First-principles data

Compound, Space group, Case, Method, Remark, Result
SbSe, P-3m1, -, r2SCAN+rVV10, -, nearest-neighbour bond length d(Sb–Se) 2.80 Å; nearest-neighbour spacing d(Sb–Sb) 2.85 Å
CLu2O5 (11-2) surface, C2/c, -, r²SCAN, -, surface energy 1.15 J m-2
AgCs2P, Cmcm, -, r2SCAN+rVV10, -, energy above the convex hull 0.0 meV/atom; cohesion energy 2.51 eV/atom; density 4.97 g/cm3
Br3CrTl, Pm-3m, -, r2SCAN+U+rVV10, -, unscreened Drude plasma frequency ħω_p 2.44 eV; lowest plasmon frequency 1.43 eV; width Δ(ħω) of the transparency band above the plasmon 2.49 eV; solar absorptance α_s (opaque) 76 %; daylight transmission at 10 nm thickness 96 %; mean imaginary dielectric constant ε₂ due to interband transitions at wavelengths of 800 to 2500 nm 3.7
CaGaInMg5, C2/c, -, DFT-LDA, -, average DOS within approximately ±0.4 eV of the Fermi level 0.320 states/eV per atom
orthorhombic ZrPtGe (001)/monoclinic Ba3P14 (011), -, -, r2SCAN+rVV10 with HSE06 band edges, this method failed a lab check: a barrier's change between two metals on one substrate, φ_Bn 0.87 eV; φ_Bp 1.57 eV
GeLiMg4Pd4Sb3, Pmm2, -, r2SCAN+rVV10, -, density 6.53 g/cm3; formation energy with respect to competing phases 83 meV/atom; cohesion energy 3.57 eV/atom; DOS(E_F) 0.29 per eV per atom
AgBiS4Sn, Imma, -, PET-OMAD-S (machine-learned potential), -, "softest optical mode frequency at q = 0 (negative if unstable) 33.88 cm^-1; average lattice thermal conductivity at 300 K 1.153 W/(m K); κ_l,avg (300 K, no isotope scattering) 1.155 W/(m K)"
zinc-blende Ge0.5Si0.5, -, -, HSE06 with spin–orbit coupling, -, undoped Seebeck coefficient α at 600 K (scattering rate ∝ DOS) 321 uV/K; undoped Seebeck coefficient α at 900 K (scattering rate ∝ DOS) 187 uV/K
NbO6SnYb2, C2/m, -, r²SCAN, -, electric field gradient V_zz at Sn 15.5 ×10²¹ V/m²; asymmetry parameter of the electric field gradient at Sn 0.48; electric field gradient V_zz at Nb -6.88 ×10²¹ V/m²; asymmetry parameter of the electric field gradient at Nb 0.69; magnitude of e²qQ/h at the Nb site 53.2 MHz; frequency of the uppermost Nb NQR line 8.52 MHz
Y8PtSb3Te4, R-3m, -, r2SCAN+rVV10, -, ρλ figure of merit along the worst transport axis 42.8 ×10⁻¹⁶ Ω m²; charge-current spin polarization P_j -7 %
Ag2La3Si4Zn2, Immm, -, r²SCAN, -, V/N 21.3 Å^3/atom
CsGaS4Sn, P2_1/m, -, r2SCAN+rVV10, -, energy offset between the first and second valence bands 0.28 eV
Cl3FrTl, R-3, -, r2SCAN+rVV10, -, energy above the convex hull 5 meV/atom; density 5.21 g/cm3; SOC-corrected formation energy -1.578 eV/atom
CsNiO8Tc2, P-1, -, HSE, -, magnitude of the largest Ni magnetic moment within atomic spheres 1.66 μB; magnitude of the largest Tc magnetic moment within atomic spheres 0.20 μB
Gd6O12Pu, R-3, -, r²SCAN, -, energy above the convex hull 0.0 meV/atom; cohesion energy 6.82 eV/atom; density 8.27 g/cm3; SOC-corrected formation energy -3.605 eV/atom
cuspidine (Ca4F2O7Si2), -, "Al_Si, crystallographic site 4e, x/a = 0.23, y/b = 0.19, z/c = 0.63", r2SCAN with HSE06 band edges, -, unpaired-spin count for q = 0 1; unpaired-spin count for q = -1 0.00
Y2SiCl2, P-3m1, -, r2SCAN+rVV10, -, nearest-neighbour bond length d(Y–Cl) 2.81 Å; nearest-neighbour bond length d(Y–Si) 2.84 Å
Ca3Ge2N2, P2_1/m, -, r²SCAN, -, L* 62; a* -7; CIELAB b* -2; C*_ab 7
orthorhombic MgGeN2, Pna21, at 600 K, r²SCAN, -, frequency at 50% cumulative lattice thermal conductivity 92 cm^-1; frequency at 90% cumulative lattice thermal conductivity 235 cm^-1
ZnTe, F-43m, N on Te's site next to a vacancy of Zn, HSE, N_Te–v_Zn(+2) can rearrange into a lower defect; the host may rearrange around N_Te–v_Zn(+2); N_Te–v_Zn(+1) can rearrange into a lower defect; the host may rearrange around N_Te–v_Zn(+1); N_Te–v_Zn can rearrange into a lower defect, (2+/1+) CTL above the VBM 0.06 eV; (2+/1+) CTL below the CBM 2.18 eV
BeS, P-3m1, -2% (0001) biaxial strain, HSE06+BSE, -, E_B of the lowest-lying direct exciton 0.576 eV; E_X (lowest bright state) 5.545 eV; refractive index at 589 nm including excitonic effects 2.341
Mn5NiS8, F-43m, -, r²SCAN, -, ε_2 at 3 eV excluding the intraband (Drude) term 9.1; ε_2 at 5 eV excluding the intraband (Drude) term 5.2
Ga4InIrLa, P4/mmm, -, r²SCAN, -, electric field gradient V_zz at La -3.39 ×10²¹ V/m²; asymmetry parameter of the electric field gradient at La 0.00; magnitude of e²qQ/h at the La site 16.9 MHz; frequency of the uppermost La NQR line 3.62 MHz; electric field gradient V_zz at In 5.92 ×10²¹ V/m²; asymmetry parameter of the electric field gradient at In 0.00